{"compound": "SrCaSnCl6", "space_group": "P42nm", "method": "r2SCAN+rVV10", "theoretical least direct gap [eV]": 4.17, "theoretical band gap with spin-orbit coupling [eV]": 3.99}